DFT results

With r2SCAN+rVV10, we obtain for a-Zr0.7Y0.21Hf0.09O1.676N0.146 (remark: a learned potential made the glass; this method failed its lab check; its conductivities tend to be low) a Allen-Feldman thermal conductivity at 300 K of 1.00 W/(m K) and a thermal diffusivity at 300 K of 0.405 mm²/s.
Calculations on SnInPt6 (space group P4/mmm) with r2SCAN yield a field gradient Vzz (In) of 0.38 ×10²¹ V/m², a field gradient's asymmetry (In) of 0.00, a quadrupole coupling size (In) of 7.16 MHz, a highest NQR line (In) of 1.19 MHz, a field gradient Vzz (Sn) of -0.26 ×10²¹ V/m² and a field gradient's asymmetry (Sn) of 0.00.
With r2SCAN, we obtain for Y6Co3PdAu2C3 (space group C2/m) a mean distance from Pd to its 8 nearest neighbours of 3.061 Å and a mean distance from Au to its 8 nearest neighbours of 3.083 Å.
Calculations on Al2Ti8C3N3 (space group P-3m1) with r2SCAN yield a shear modulus of 152 GPa, a Young's modulus of 362 GPa, a Poisson ratio of 0.19, a density of 4.59 g/cm³, a hydrostatic bulk modulus of 195 GPa and a universal anisotropy index of 0.03.
Calculations on GaCaSb (space group Pnma) with r2SCAN+rVV10 yield an electrons per atom (filled shells, Sb 5p) of 4.0 and a band centre from the valence band top (filled shells, Sb 5p) of -2.89 eV.
With r2SCAN, we obtain for TaSr3NaO6 (space group R-3c) a rms displacement at 298 K (Na, c) of 0.076 Å, a rms displacement at 298 K (Na, perpendicular to c) of 0.111 Å, a rms displacement at 298 K (Sr, c) of 0.078 Å, a rms displacement at 298 K (Sr, perpendicular to c) of 0.079 Å, a rms displacement at 298 K (Ta, c) of 0.060 Å and a rms displacement at 298 K (Ta, perpendicular to c) of 0.060 Å.
Calculations on VSiC2 (space group R3m) with PBEsol+DMFT yield a computed band gap of 0.00 eV.
Calculations on C14H13N3OS (space group P-1) with r2SCAN+rVV10 yield a bulk modulus of 12 GPa.